Q: What does DD-r2SCANH with spin-orbit coupling give for PdK2As2 (space group Cmcm)?
A: The theoretical band gap is 1.98 eV.

Task: estimate the r2SCAN meta-GGA result for Rh2YbGdB2N2 (space group P4mm).
Answer: mean Bader charge (Gd) 1.86 e, mean Bader charge (Yb) 1.69 e, mean Bader charge (Rh) -0.53 e, mean Bader charge (B) 0.81 e and mean Bader charge (N) -2.06 e

Q: What does DFT-LDA give for the neutral Cu_Pd defect (next to 4 Cu and 8 Pd) in CuPd6Nb (space group P4/mmm) (32-atom supercell, referenced to the pure elements) (remark: doubtful: it includes the strain energy of another functional's geometry)?
A: The formation energy is 0.21 eV.

Q: What does TPSSh give for UK2F6 (space group P-62m)?
A: The theoretical band gap is 2.15 eV.

Q: What does r2SCAN+U give for the (110) V2Ni3O8 surface (space group Cmce)?
A: The surface ionization energy is 7.52 eV.

Task: estimate the r2SCAN meta-GGA result for Y2Rh3Zn (space group P63/mmc).
Answer: formation energy -0.75 eV per atom

Task: estimate the r2SCAN meta-GGA result for AgTi2 (space group Cmcm).
Answer: nearest neighbours (Ag–Ag) 2.84 Å and nearest neighbours (Ti–Ti) 2.84 Å

Q: What does r2SCAN meta-GGA give for BeP2O6 (space group P21/c) (at 600 K)?
A: The cubic forces at classical thermal displacements percent of harmonic is 18, the four phonon percent of heat carrying phonons scattering is 33 and the tunnelling percent of conductivity is 40.

Q: What does rev-vdW-DF2 give for AlAsS3 (space group Cmc21)?
A: The density is 3.04 g/cm³ and the energy above competing phases is 56 meV/atom.

Q: What does r2SCAN meta-GGA give for BiPd14Ca (space group P4/mmm)?
A: The unscreened plasma energy of free electrons is 3.15 eV, the least unscreened plasma energy over polarisations is 2.75 eV, the plasmonic quality −ε1/ε2 at 633 nm is 0.54, the sunlight absorbed by an opaque piece is 33 %, the daylight through a 10 nm film is 25 % and the width of hyperbolic range is 0.00 eV.

Q: What does r2SCAN meta-GGA give for PbBaSi3O9 (space group P-6c2)?
A: The field gradient Vzz (Si) is 2.63 ×10²¹ V/m² and the field gradient's asymmetry (Si) is 0.47.

Task: estimate the r2SCAN+U result for huanghoite (BaCeC2O6F).
Answer: mean Bader charge (Ba) 1.72 e, mean Bader charge (Ce) 2.29 e, mean Bader charge (C) 2.36 e, mean Bader charge (O) -1.32 e and mean Bader charge (F) -0.82 e